First-principles data

[r2SCAN+rVV10] B6As(10-11) on an AlInAs2(112) [zincblende (110)] substrate: interfacial work of separation = 2.00 J m-2, minimum distance across the interface d_min = 2.13 Å, interfacial dipole = 0.88 eV